Computed values

Within WC, monoclinic CdZnHg2Se3Te (space group Cm, no. 8) is found to have a conventional cell volume of 468.3 Å³ and a number of atoms in the cell of 16.
Within MACE-MPA-0 (machine-learned potential), BC8 elemental tin is found to have a conventional cell volume of 523.1 Å³, a number of atoms in the cell of 16 and a volume per atom of 32.69 Å³.